[r2SCAN+rVV10] AuGeTe (Pmn21, no. 31): energy width ΔE of the hyperbolic window = 0.58 eV, ⟨ε2^inter⟩ (800–2500 nm) = 6.6
[r2SCAN meta-GGA] Ba4Cu3Ga (Pmm2): energy width ΔE of the hyperbolic window = 0.00 eV, ⟨ε2^inter⟩ (800–2500 nm) = 24
[r2SCAN meta-GGA] NbCu3Zn2 (P4/mmm, no. 123): energy width ΔE of the hyperbolic window = 0.00 eV, ⟨ε2^inter⟩ (800–2500 nm) = 41
[r2SCAN meta-GGA] Sr2Au4In2Ga (I4/mmm): energy width ΔE of the hyperbolic window = 0.00 eV, ⟨ε2^inter⟩ (800–2500 nm) = 29
[r2SCAN meta-GGA] Y2PdGa (Amm2, no. 38): energy width ΔE of the hyperbolic window = 0.00 eV, ⟨ε2^inter⟩ (800–2500 nm) = 39
[r2SCAN meta-GGA] Mg5Pd6Ga (Immm, no. 71): energy width ΔE of the hyperbolic window = 0.00 eV, ⟨ε2^inter⟩ (800–2500 nm) = 17
[r2SCAN meta-GGA] Y4CoAu3 (P4/mmm): energy width ΔE of the hyperbolic window = 0.00 eV, ⟨ε2^inter⟩ (800–2500 nm) = 27
[r2SCAN meta-GGA] Y2AgAu3 (P4mm): energy width ΔE of the hyperbolic window = 0.00 eV, ⟨ε2^inter⟩ (800–2500 nm) = 13
[r2SCAN+rVV10] TaMoSe2S2 (P-6m2, no. 187): energy width ΔE of the hyperbolic window = 0.16 eV, ⟨ε2^inter⟩ (800–2500 nm) = 1.6
[r2SCAN meta-GGA] YAu2ZnGa (I-4m2, no. 119): energy width ΔE of the hyperbolic window = 0.00 eV, ⟨ε2^inter⟩ (800–2500 nm) = 28
[r2SCAN meta-GGA] SrMg2PtGa (I4mm, no. 107): energy width ΔE of the hyperbolic window = 0.00 eV, ⟨ε2^inter⟩ (800–2500 nm) = 30
[r2SCAN meta-GGA] Pd2SnSb (P-6m2, no. 187): energy width ΔE of the hyperbolic window = 0.00 eV, ⟨ε2^inter⟩ (800–2500 nm) = 34
[r2SCAN meta-GGA] Y2RuAg (P4/mmm): energy width ΔE of the hyperbolic window = 0.00 eV, ⟨ε2^inter⟩ (800–2500 nm) = 26
[r2SCAN meta-GGA] Pd2PtAgB (P4/mmm, no. 123): energy width ΔE of the hyperbolic window = 0.00 eV, ⟨ε2^inter⟩ (800–2500 nm) = 42
[r2SCAN meta-GGA] Y6PtSe3S2 (C2/m, no. 12): energy width ΔE of the hyperbolic window = 0.00 eV, ⟨ε2^inter⟩ (800–2500 nm) = 27
[r2SCAN meta-GGA] Zr4NiAu (P4/mcc, no. 124): energy width ΔE of the hyperbolic window = 0.00 eV, ⟨ε2^inter⟩ (800–2500 nm) = 63
[r2SCAN meta-GGA] Sr2Pd3AuSn4 (P-4m2): energy width ΔE of the hyperbolic window = 0.00 eV, ⟨ε2^inter⟩ (800–2500 nm) = 34
[r2SCAN meta-GGA] HoNiGa4 (Cmcm, no. 63): energy width ΔE of the hyperbolic window = 0.00 eV, ⟨ε2^inter⟩ (800–2500 nm) = 43
[r2SCAN meta-GGA] Sc3PdAg2 (P4/mmm, no. 123): energy width ΔE of the hyperbolic window = 0.00 eV, ⟨ε2^inter⟩ (800–2500 nm) = 14
[r2SCAN meta-GGA] Zn2GaAl5 (Cmcm, no. 63): energy width ΔE of the hyperbolic window = 0.00 eV, ⟨ε2^inter⟩ (800–2500 nm) = 88
[r2SCAN meta-GGA] HfNbN2 (Pbcm, no. 57): energy width ΔE of the hyperbolic window = 0.61 eV, ⟨ε2^inter⟩ (800–2500 nm) = 15
[r2SCAN meta-GGA] PdCuZnAl (P4mm, no. 99): energy width ΔE of the hyperbolic window = 0.00 eV, ⟨ε2^inter⟩ (800–2500 nm) = 17
[r2SCAN meta-GGA] Ba2AgZn2 (Amm2, no. 38): energy width ΔE of the hyperbolic window = 0.00 eV, ⟨ε2^inter⟩ (800–2500 nm) = 35
[r2SCAN+rVV10] CaYRh (I4mm): energy width ΔE of the hyperbolic window = 0.00 eV, ⟨ε2^inter⟩ (800–2500 nm) = 32